Simulation summary

1. Co₂Fe₆N (I4/mmm, no. 139): MACE-MPA-0 (machine-learned potential) bulk modulus B_0 235 GPa
2. Mn₃YSr₂O₈ (P4/mmm, no. 123): r2SCAN+U bulk modulus B_0 144 GPa
3. Sn₃CaBa₃ (Cmcm, no. 63): r2SCAN bulk modulus B_0 29 GPa
4. Sc₄CS (Imma, no. 74): r2SCAN bulk modulus B_0 75 GPa
5. GaTi₄ZrHfCsSi₉Te₂ (Pmm2, no. 25): r2SCAN+rVV10 bulk modulus B_0 97 GPa
6. CsK3S2 (Ibam): MACE-MPA-0 (machine-learned potential) bulk modulus B_0 16 GPa
7. CoScAsO (P4/nmm, no. 129): r2SCAN bulk modulus B_0 115 GPa
8. wulfenite (PbMoO4) (I41/a): PBE0 bulk modulus B_0 71 GPa; vs measured: bulk modulus 72 GPa
9. Ga₅ZnCa₆ (Cmmm, no. 65): r2SCAN bulk modulus B_0 42 GPa
10. Bi₃Pd₂Sr₃ (Cmcm, no. 63): r2SCAN+rVV10 bulk modulus B_0 53 GPa
11. AlCu₂La₂ (P4/mbm, no. 127): r2SCAN+rVV10 bulk modulus B_0 64 GPa
12. CdAg₂GeTe₂Se₂ (C2, no. 5): r2SCAN+rVV10 bulk modulus B_0 43 GPa